Simulation summary

| compound | space group | theory | remark | result |
|---|---|---|---|---|
| orthorhombic GeNi2 | #62 | GGA-PBEsol | - | volume of the unit cell 139.0 Å³; number of atoms in the cell 12 |
| trigonal Br2V | #164 | PET-OMat-S+D3(BJ) (machine-learned potential) | not the ground state | volume of the unit cell (3 atoms) 74.22 Å³ |
| monoclinic Ag2Ga2GeO6 | #12 | OFR2 | - | volume of the unit cell (Z = 2) 277.9 Å³ |
| tetragonal Ag5O4PSe | #129 | GGA-PBEsol | - | volume of the unit cell (22 atoms) 332.0 Å³ |
| Ba4SnTeS4 | P1 | r2SCAN+rVV10 | - | volume of the unit cell (Z = 1) 339.0 Å³ |
| cubic B3GaP4 | #215 | PBE+D3(BJ) | - | volume of the unit cell (Z = 1) 108.8 Å³; volume per atom 13.60 Å³ |
| tetragonal GeHfO8SiTi | #119 | SevenNet-l3i5 (machine-learned potential) | - | volume of the unit cell 261.4 Å³; number of atoms in the cell 24 |
| TiGe | P-6m2 | HISS | - | volume of the unit cell 174.4 Å³; number of atoms in the cell 8 |